First-principles data

| Formula | Symmetry | Method | Mean distance from the In site to its 6 nearest neighbours [Å] |
|---|---|---|---|
| monoclinic Ca2InAgTe4 | P2/m, no. 10 | r2SCAN | 3.037 |